Computed values

[r²SCAN+SOC] Ba2SnSbAs in P21/m, electrons (remark: The undoped crystal's own electrons and holes change the coefficient by 10 μV/K or more up to 10¹⁸ per cm³ at 300 K, up to 10¹⁹ at 600 K and up to 10¹⁹ at 900 K, and the second set's often at heavier doping and lower temperature too. Those values hang on the gap, and on giving electrons and holes the same relaxation time. r2SCAN usually makes a gap too narrow. HSE06 gives these bands a gap of 0.28 eV): absolute Seebeck coefficient S(T = 900 K) at doping level N = 1e+18 cm⁻³ = -107 uV/K, absolute Seebeck coefficient S(T = 900 K) at doping level N = 1e+19 cm⁻³ = -127 uV/K, absolute Seebeck coefficient S(T = 900 K) at doping level N = 1e+20 cm⁻³ = -138 uV/K
[HSE06+SOC] Cu2ZnSiSe2S2 in Fmm2, electron carriers: absolute Seebeck coefficient S(T = 900 K) at doping level N = 1e+18 cm⁻³ = -460 uV/K, absolute Seebeck coefficient S(T = 900 K) at doping level N = 1e+19 cm⁻³ = -271 uV/K, absolute Seebeck coefficient S(T = 900 K) at doping level N = 1e+20 cm⁻³ = -146 uV/K
[r²SCAN+SOC] aluminium monoselenide (AlSe) in P63/mmc, electron carriers: absolute Seebeck coefficient S(T = 900 K) at doping level N = 1e+18 cm⁻³ = -678 uV/K, absolute Seebeck coefficient S(T = 900 K) at doping level N = 1e+19 cm⁻³ = -480 uV/K, absolute Seebeck coefficient S(T = 900 K) at doping level N = 1e+20 cm⁻³ = -286 uV/K, absolute Seebeck coefficient S(T = 900 K) at doping level N = 1e+21 cm⁻³ = -115 uV/K
[r²SCAN+SOC] La3Ga5SiO14 in P3, holes (remark: The holes are so heavy that they may hop rather than move in bands, which the calculation assumes): absolute Seebeck coefficient S(T = 900 K) at doping level N = 1e+18 cm⁻³ = 852 uV/K, absolute Seebeck coefficient S(T = 900 K) at doping level N = 1e+19 cm⁻³ = 654 uV/K, absolute Seebeck coefficient S(T = 900 K) at doping level N = 1e+20 cm⁻³ = 455 uV/K, absolute Seebeck coefficient S(T = 900 K) at doping level N = 1e+21 cm⁻³ = 257 uV/K
[r²SCAN+SOC] MgB2C2 in Cmce, holes in the valence band (remark: The undoped crystal's own electrons and holes change the coefficient by 10 μV/K or more up to 10¹⁸ per cm³ at 900 K, and the second set's often at heavier doping and lower temperature too. Those values hang on the gap, and on giving electrons and holes the same relaxation time. r2SCAN usually makes a gap too narrow. HSE06 gives these bands a gap of 1.85 eV): absolute Seebeck coefficient S(T = 900 K) at doping level N = 1e+18 cm⁻³ = 736 uV/K, absolute Seebeck coefficient S(T = 900 K) at doping level N = 1e+19 cm⁻³ = 553 uV/K, absolute Seebeck coefficient S(T = 900 K) at doping level N = 1e+20 cm⁻³ = 357 uV/K, absolute Seebeck coefficient S(T = 900 K) at doping level N = 1e+21 cm⁻³ = 175 uV/K
[HSE06+SOC] elemental silicon (Si), holes in the valence band: absolute Seebeck coefficient S(T = 900 K) at doping level N = 1e+18 cm⁻³ = 632 uV/K, absolute Seebeck coefficient S(T = 900 K) at doping level N = 1e+19 cm⁻³ = 457 uV/K, absolute Seebeck coefficient S(T = 900 K) at doping level N = 1e+20 cm⁻³ = 263 uV/K, absolute Seebeck coefficient S(T = 900 K) at doping level N = 1e+21 cm⁻³ = 99 uV/K
[r²SCAN+SOC] barium magnesium carbonate (BaMg(CO3)2) in R-3m, holes in the valence band: absolute Seebeck coefficient S(T = 900 K) at doping level N = 1e+18 cm⁻³ = 746 uV/K, absolute Seebeck coefficient S(T = 900 K) at doping level N = 1e+19 cm⁻³ = 548 uV/K, absolute Seebeck coefficient S(T = 900 K) at doping level N = 1e+20 cm⁻³ = 351 uV/K, absolute Seebeck coefficient S(T = 900 K) at doping level N = 1e+21 cm⁻³ = 167 uV/K
[r²SCAN+SOC] CuP3O8 in C2/m, electrons: absolute Seebeck coefficient S(T = 900 K) at doping level N = 1e+18 cm⁻³ = -594 uV/K, absolute Seebeck coefficient S(T = 900 K) at doping level N = 1e+19 cm⁻³ = -396 uV/K, absolute Seebeck coefficient S(T = 900 K) at doping level N = 1e+20 cm⁻³ = -210 uV/K, absolute Seebeck coefficient S(T = 900 K) at doping level N = 1e+21 cm⁻³ = -91 uV/K
[HSE06+SOC] Ca4ZnO5 in I4, electron carriers: absolute Seebeck coefficient S(T = 900 K) at doping level N = 1e+18 cm⁻³ = -526 uV/K, absolute Seebeck coefficient S(T = 900 K) at doping level N = 1e+19 cm⁻³ = -330 uV/K, absolute Seebeck coefficient S(T = 900 K) at doping level N = 1e+20 cm⁻³ = -150 uV/K
[r²SCAN+SOC] La3SbO7 in Cmcm, electron carriers: absolute Seebeck coefficient S(T = 900 K) at doping level N = 1e+18 cm⁻³ = -590 uV/K, absolute Seebeck coefficient S(T = 900 K) at doping level N = 1e+19 cm⁻³ = -393 uV/K, absolute Seebeck coefficient S(T = 900 K) at doping level N = 1e+20 cm⁻³ = -204 uV/K, absolute Seebeck coefficient S(T = 900 K) at doping level N = 1e+21 cm⁻³ = -60 uV/K
[HSE06+SOC] Na2SO4 in Cmcm, holes: absolute Seebeck coefficient S(T = 900 K) at doping level N = 1e+18 cm⁻³ = 811 uV/K, absolute Seebeck coefficient S(T = 900 K) at doping level N = 1e+19 cm⁻³ = 612 uV/K, absolute Seebeck coefficient S(T = 900 K) at doping level N = 1e+20 cm⁻³ = 415 uV/K, absolute Seebeck coefficient S(T = 900 K) at doping level N = 1e+21 cm⁻³ = 223 uV/K
[HSE06+SOC] Mg4P6ON12 in I-43m, electron carriers: absolute Seebeck coefficient S(T = 900 K) at doping level N = 1e+18 cm⁻³ = -584 uV/K, absolute Seebeck coefficient S(T = 900 K) at doping level N = 1e+19 cm⁻³ = -387 uV/K, absolute Seebeck coefficient S(T = 900 K) at doping level N = 1e+20 cm⁻³ = -200 uV/K, absolute Seebeck coefficient S(T = 900 K) at doping level N = 1e+21 cm⁻³ = -60 uV/K
[r²SCAN+SOC] rhombohedral bismuth iodide, holes in the valence band: absolute Seebeck coefficient S(T = 900 K) at doping level N = 1e+18 cm⁻³ = 759 uV/K, absolute Seebeck coefficient S(T = 900 K) at doping level N = 1e+19 cm⁻³ = 569 uV/K, absolute Seebeck coefficient S(T = 900 K) at doping level N = 1e+20 cm⁻³ = 371 uV/K, absolute Seebeck coefficient S(T = 900 K) at doping level N = 1e+21 cm⁻³ = 174 uV/K
[HSE06+SOC] CuGeON in Pmc21, electron carriers: absolute Seebeck coefficient S(T = 900 K) at doping level N = 1e+18 cm⁻³ = -567 uV/K, absolute Seebeck coefficient S(T = 900 K) at doping level N = 1e+19 cm⁻³ = -371 uV/K, absolute Seebeck coefficient S(T = 900 K) at doping level N = 1e+20 cm⁻³ = -194 uV/K, absolute Seebeck coefficient S(T = 900 K) at doping level N = 1e+21 cm⁻³ = -97 uV/K
[r²SCAN+SOC] SrBi6O4(PO4)4 in P-1, electron carriers: absolute Seebeck coefficient S(T = 900 K) at doping level N = 1e+18 cm⁻³ = -754 uV/K, absolute Seebeck coefficient S(T = 900 K) at doping level N = 1e+19 cm⁻³ = -556 uV/K, absolute Seebeck coefficient S(T = 900 K) at doping level N = 1e+20 cm⁻³ = -357 uV/K, absolute Seebeck coefficient S(T = 900 K) at doping level N = 1e+21 cm⁻³ = -154 uV/K
[HSE06+SOC] Ag2HgSnSeS3 in Cm, holes: absolute Seebeck coefficient S(T = 900 K) at doping level N = 1e+18 cm⁻³ = 455 uV/K, absolute Seebeck coefficient S(T = 900 K) at doping level N = 1e+19 cm⁻³ = 518 uV/K, absolute Seebeck coefficient S(T = 900 K) at doping level N = 1e+20 cm⁻³ = 330 uV/K, absolute Seebeck coefficient S(T = 900 K) at doping level N = 1e+21 cm⁻³ = 163 uV/K